Simulation summary

When PtBiSn6 in R-3 is calculated with vdW-DF3-opt2, the volume of the unit cell (hexagonal axes, 24 atoms) is 664.9 Å³. We ran MACE-MPA-0 (machine-learned potential) on V2B3 in Cmcm and found that its volume of the conventional unit cell (20 atoms) is 167.3 Å³ and its volume per atom is 8.363 Å³.